Simulation summary

[r2SCAN+U] monoclinic NiVO4 (C2/c, No. 15): volumetric mass density = 4.30 g cm⁻³
[PBE] hexagonal AuScO2 (P63/mmc, No. 194): volumetric mass density = 8.05 g cm⁻³, atomization energy per atom = 5.57 eV atom⁻¹
[r2SCAN] DyO(OH) (P21/m): volumetric mass density = 7.39 g cm⁻³ [measured: density 7.17 g/cm³ (monoclinic)]
[PBE] L12 Ni3Pt: volumetric mass density = 12.62 g cm⁻³, formation energy with respect to competing phases = -23 meV/atom, atomization energy per atom = 5.02 eV atom⁻¹, D(EF) = 1.71 per eV per atom
[r2SCAN] orthorhombic SbSF (Pnma, No. 62): volumetric mass density = 4.20 g cm⁻³, formation energy with respect to competing phases = 74 meV/atom, atomization energy per atom = 3.32 eV atom⁻¹
[r2SCAN] B2 TaRu (Pm-3m): volumetric mass density = 14.84 g cm⁻³, atomization energy per atom = 7.46 eV atom⁻¹, D(EF) = 0.99 per eV per atom [measured: TaRu (L1_0, P4/mmm): density 14.83 g/cm³]
[r2SCAN] orthorhombic Li3FeN2 (Ibam, No. 72): volumetric mass density = 3.16 g cm⁻³, formation energy with respect to competing phases = -75 meV/atom, atomization energy per atom = 3.73 eV atom⁻¹
[PBE] tetragonal SrLaCuO4 (I4mm, No. 107): volumetric mass density = 6.25 g cm⁻³, formation energy with respect to competing phases = 35 meV/atom, atomization energy per atom = 5.34 eV atom⁻¹, D(EF) = 0.03 per eV per atom